Calculated properties

Formula & Symmetry & Case & Theory & Maximum power factor per unit relaxation time (PF/τ) at 300 K [×10¹⁰ W/(m K² s)] & Maximum power factor per unit relaxation time (PF/τ) at 600 K [×10¹⁰ W/(m K² s)] & Maximum power factor per unit relaxation time (PF/τ) at 900 K [×10¹⁰ W/(m K² s)] \\
\hline
Pb$_3$Mg$_3$(TeO$_6$)(PO$_4$)$_2$ & P321 & electron transport & r²SCAN + SOC & 3.1 & 8.3 & 14 \\